Q: What does r2SCAN+rVV10 with HSE06 band edges give for orthorhombic Si2N2O(110) on cubic ZnS(110)?
A: The valence offset (film less substrate) is -0.37 eV and the conduction offset (film less substrate) is 2.88 eV.

Q: What does r2SCAN+rVV10 with HSE06 band edges give for triclinic HfZrO4(001) [baddeleyite (001)] on orthorhombic GeSe(001)?
A: The valence offset (film less substrate) is -3.54 eV and the conduction offset (film less substrate) is 0.50 eV.

Task: estimate the r2SCAN+rVV10 result for cubic GaAs(110) on tetragonal AlInP2(112) [zincblende (110)], lattice match 2 (remark: not checked against measurements).
Answer: valence offset (film less substrate) 0.59 eV and conduction offset (film less substrate) -0.29 eV
Measurements on the interface of GaAs with In0.5Al0.5P find a valence band offset of 0.62 eV (GaAs's edge is the higher) and a conduction band offset of 0.31 eV (In0.5Al0.5P's edge is the higher).

Task: estimate the r2SCAN+rVV10 with HSE06 band edges result for P-421m BaS3(001) on F-43m BeS(100).
Answer: valence offset (film less substrate) 1.07 eV and conduction offset (film less substrate) -0.56 eV